According to PET-OMAD-S (machine-learned potential), Pb3SSe2 (space group C2/c) has a lowest optical phonon at the zone centre (negative if imaginary) of 33.18 cm⁻¹.

At the r2SCAN level, the europium iridium germanide EuIrGe2 (space group Cmcm) shows a formation energy of -0.73 eV per atom.

At the r2SCAN+SOC level, Au3NbTe2Se2 (space group Cmm2) (remark: The undoped crystal's own electrons and holes change the coefficient by 10 μV/K or more up to 10¹⁸ per cm³ at 900 K, and the second set's often at heavier doping and lower temperature too. Those values hang on the gap, and on giving electrons and holes the same relaxation time. r2SCAN usually makes a gap too narrow. HSE06 gives these bands a gap of 1.46 eV) shows a undoped Seebeck coefficient (600 K) of 459 μV/K and a undoped Seebeck coefficient (900 K) of 409 μV/K.

According to r2SCAN+rVV10, a film of cubic Nb3Pt(110) on perovskite YCrO3(100) (remark: this method failed a lab check: work of separation) has a work of separation of 2.91 J/m².